Formula & Symmetry & System & Functional & Result \\
\hline
CaAu2Zn6 & P4/mmm, #123 & - & r²SCAN & unscreened Drude plasma frequency ħω_p 7.18 eV; lowest principal unscreened plasma frequency 6.09 eV; first (lowest) plasmon energy 11.56 eV; plasmonic figure of merit −ε′/ε″ at 633 nm 1.2; solar absorptance αs (opaque) 21 %; daylight transmission at 10 nm thickness 24 % \\
InAlSb2 & I-42d, #122 & - & HSE06+D3 & magnetic moment per atom 0.00 μB per atom \\
Ba4IrO6 & R-3c, #167 & (11-20) surface & r²SCAN & specific surface energy 0.70 J/m2 \\
Cu2Zn3O5 & R3m, #160 & - & HSE & enthalpy of formation -0.93 eV per atom \\